Computed values

| Formula | Space group | Theory | Result |
|---|---|---|---|
| CsPrMnTe₃ | No. 63 | r²SCAN+rVV10 | unit cell volume 913.2 Å³; number of atoms in the cell 24 |
| LaYP₂ | No. 166 | PBEsol | unit cell volume (hexagonal axes, 12 atoms) 291.3 Å³; volume per atom 24.28 Å³ |
| ZrTiN₂ | No. 123 | PBEsol | unit cell volume 42.77 Å³; number of formula units Z 1 |
| Ag₂In | No. 25 | PBE+D3 | unit cell volume 232.6 Å³; number of formula units Z 4 |
| TiSnS₂Se₂ | No. 12 | LDA | unit cell volume (Z = 2) 257.0 Å³; volume per atom 21.42 Å³ |
| Zn₂SnSiSbP₃ | No. 1 | PBEsol | unit cell volume 178.5 Å³; number of formula units Z 1 |
| Mg₂ScWS₅O | No. 1 | PET-OMAD-S (machine-learned potential) | unit cell volume (Z = 1) 179.4 Å³; volume per atom 17.94 Å³ |
| Sm₂Mn₃Sb₄S₁₂ | No. 12 | LDA | unit cell volume (Z = 2) 837.1 Å³ |
| tungsten trioxide | No. 62 | r²SCAN+rVV10 | unit cell volume 195.8 Å³; number of formula units Z 4; volume per atom 12.24 Å³ |
| aluminum selenide | No. 14 | r²SCAN+rVV10 | unit cell volume (Z = 8) 1046 Å³; volume per atom 26.14 Å³ |
| Am2AlH7 | C2/c | r2SCAN | unit cell volume 856.8 Å³; number of atoms in the cell 80; volume per atom 10.71 Å³ |
| Cs₂Li₂BeAl₂As₄ | No. 72 | r²SCAN+rVV10 | unit cell volume (44 atoms) 1010 Å³ |